{"formula": "tetragonal LiCuMn₅Te₈", "sg": "P-42m, No. 111", "xc": "DFT (r2SCAN)", "volume [Å3/atom]": 30}
{"formula": "La2Ni6ZnGe", "sg": "C2/m", "xc": "DFT (r2SCAN)", "σ_abs/V for a small spherical nanoparticle in water at λ = 400–700 nm [μm²/μm³]": 19, "σ_abs/V for a small spherical nanoparticle in water at λ = 700–1350 nm [μm²/μm³]": 4.0}
{"formula": "TaRu(101)/Cu₂SiSe₃(010)", "xc": "r2SCAN+rVV10", "remark": "this method failed a lab check: work of separation", "work of separation W_sep [J/m^2]": 2.61}
{"formula": "Sr3Ga2O6", "sg": "I4/mmm", "xc": "DFT (r2SCAN)", "phonon frequency ω of the mode with the highest Raman intensity [cm-1]": 651, "Raman peak area percent (strongest line)": 52, "Raman scattering efficiency of the most intense mode [×10⁻⁹ per cm per sr]": 91, "summed Raman efficiency ΣS_i (all peaks) [×10⁻⁹ per cm per sr]": 180, "Tr(ε∞)/3": 3.79}
{"formula": "triclinic Pb₂B₂O₅", "sg": "P1, No. 1", "case": "mobile holes (h⁺)", "xc": "r2SCAN with spin–orbit coupling", "remark": "The holes are so heavy that they may hop rather than move in bands, which the calculation assumes", "thermopower at 600 K for a doping level of 1e+18 cm⁻³ [μV/K]": 732, "thermopower at 600 K for a doping level of 1e+19 cm⁻³ [μV/K]": 534, "thermopower at 600 K for a doping level of 1e+20 cm⁻³ [μV/K]": 335, "thermopower at 600 K for a doping level of 1e+21 cm⁻³ [μV/K]": 132}
{"formula": "triclinic V₃Mo(PO₄)₆", "sg": "P1, No. 1", "xc": "r2SCAN+U", "volume [Å3/atom]": 13}
{"formula": "tetragonal Sr₂Au₄In₃Ga", "sg": "P-4m2, No. 115", "xc": "DFT (r2SCAN)", "gold 5d occupation number per atom": 9.6, "occupied Au 5d band centre relative to EF [eV]": -4.86, "indium 5s occupation number per atom": 1.4, "occupied In 5s band centre relative to EF [eV]": -5.63, "indium 5p occupation number per atom": 2.5, "occupied In 5p band centre relative to EF [eV]": -2.80}
{"formula": "tetragonal Hf₂Ni₂Ga", "sg": "P4/mbm, No. 127", "xc": "DFT (r2SCAN)", "DOS(EF) (with SOC) [per eV per atom]": 0.58}